Within r2SCAN+U, Ni$_{2}$Te$_{3}$O$_{8}$ in No. 15 (remark: without scattering by spins) is found to have an a-axis lattice thermal conductivity κ$_{lat}$ at 300 K (r2SCAN+U, phonon BTE) of 3.58 W/(m·K), a b-axis κ$_{L}$ at 300 K from the phonon BTE with r2SCAN+U of 3.45 W/(m·K), a phonon thermal conductivity in the c direction at 300 K from the BTE with r2SCAN+U force constants of 4.14 W/(m·K), a largest eigenvalue of κ$_{lat}$ (r2SCAN+U, phonon BTE, T = 300 K) of 4.27 W/(m·K) and a κ$_{l}$,avg (300 K, isotopically pure, BTE, r²SCAN+U) of 3.71 W/(m·K).